Simulation summary

Calculations on K13Fe4O17 (space group #2) with DFT-r2SCAN yield a total spin moment of 11.00 μB per formula unit.

With DFT-r2SCAN, we obtain for CdBe3Te4 (space group #215) a magnetic moment of 0.00 μB/formula unit.